| Compound | Space group | Theory | ΔE_f [eV per atom] |
|---|---|---|---|
| Rb2Ni3F8 | C2/m | r2SCAN+U | -2.5 |
| Ba2ZnBiSb | P21/m | r2SCAN+rVV10 | -1.0 |